Formula	Symmetry	Theory	Unit-cell volume (hexagonal axes) [Å³]	Number of formula units Z
FeNi3Be3Si	R3	DFT (PBEsol)	227.0	3